* orthorhombic Ca₂Co₂SiN in Immm, #71: PBEsol+DMFT electronic heat capacity coefficient γ 11.346 mJ/(mol K²)